First-principles data

- BaMg₂Sn₂O₇ [No. 139]: HSE06 electronic permittivity 3.68, refractive index 1.92, birefringence 0.026, reflectance below the gap 0.099, electronic polarisability 16.7 Å³ per formula unit
- CuSc₂B₄O₁₀ [No. 14]: HSE06 electronic permittivity 3.65, refractive index 1.91, birefringence 0.068, reflectance below the gap 0.098, electronic polarisability 16.0 Å³ per formula unit
- K2Mn(SeO4)2·2H2O [P-1]: HSE06 electronic permittivity 2.48, refractive index 1.57, birefringence 0.087, reflectance below the gap 0.050, electronic polarisability 19.2 Å³ per formula unit
- BaYAgSe₃ [No. 63]: r²SCANh electronic permittivity 6.17, lowest optical vibration at Γ 47 cm⁻¹, highest vibration at Γ, with the longitudinal shift 214 cm⁻¹
- Ba2YFeO6 [Fm-3m]: r²SCAN+U and HSE06 electronic permittivity 5.84, ionic permittivity 19.4, refractive index 2.42, birefringence 0.000, reflectance below the gap 0.172, electronic polarisability 20.3 Å³ per formula unit
- hexagonal lanthanum chloride [No. 176]: HSE06 electronic permittivity 3.47, refractive index 1.86, birefringence 0.070, reflectance below the gap 0.091, electronic polarisability 11.4 Å³ per formula unit [experimental value: electronic permittivity 3.71 (hexagonal, single crystal, along c, IR reststrahlen reflection fit), refractive index 1.9 (at 335 nm, at emission peak wavelength)]
- BaBi₂Mo₄O₁₆ [No. 15]: HSE06 electronic permittivity 4.26, refractive index 2.06, birefringence 0.126, reflectance below the gap 0.120, electronic polarisability 41.6 Å³ per formula unit
- Mg₆Sb₂PN [No. 225]: HSE06 electronic permittivity 12.3, refractive index 3.50, birefringence 0.000, reflectance below the gap 0.309, electronic polarisability 36.4 Å³ per formula unit
- PbMn(SO₄)₂ [No. 96]: r²SCAN+U and HSE06 electronic permittivity 2.99, ionic permittivity 9.99, refractive index 1.73, birefringence 0.013, reflectance below the gap 0.071, electronic polarisability 15.1 Å³ per formula unit
- ZrV2Se4 [Cm]: HSE06 electronic permittivity 9.93, refractive index 3.15, birefringence 0.195, reflectance below the gap 0.269, electronic polarisability 26.4 Å³ per formula unit
- potassium lead sulfate (K₂Pb(SO₄)₂) [No. 166]: r2SCAN electronic permittivity 2.84, refractive index 1.69, birefringence 0.084, reflectance below the gap 0.065, electronic polarisability 16.5 Å³ per formula unit, highest polar longitudinal frequency 1169 cm-1 [experimental value: refractive index 1.712 (palmierite, at 589 nm)]
- Ba₇Mn(BO₃)₆ [No. 148]: HSE06 electronic permittivity 3.31, refractive index 1.82, birefringence 0.032, reflectance below the gap 0.085, electronic polarisability 48.4 Å³ per formula unit
- MgHg2S3 [Imm2]: HSE06 electronic permittivity 5.91, refractive index 2.43, birefringence 0.061, reflectance below the gap 0.174, electronic polarisability 21.8 Å³ per formula unit
- Rb₂Sr₂(CO₃)₃ [No. 199]: r2SCAN electronic permittivity 2.52, ionic permittivity 5.17, refractive index 1.59, birefringence 0.000, reflectance below the gap 0.052, electronic polarisability 19.1 Å³ per formula unit
- CdSnF₆ [No. 148]: HSE06 electronic permittivity 2.13, refractive index 1.46, birefringence 0.016, reflectance below the gap 0.035, electronic polarisability 7.84 Å³ per formula unit
- Mo₂SeS₃ [No. 187]: HSE06 electronic permittivity 11.7, refractive index 3.42, birefringence 1.449, reflectance below the gap 0.300, electronic polarisability 20.9 Å³ per formula unit